Calculated properties

According to rVV10, C10H34N4Rb2O22P4 (space group P-1) (remark: without LO-TO splitting) has a highest optical phonon frequency at Γ of 3547 cm⁻¹.

According to PET-OMat-S (machine-learned potential), Mn4 S1 Se2 Te1 (space group I-42m) (remark: not the ground state; without LO-TO splitting) has a highest optical phonon frequency at Γ of 270 cm⁻¹.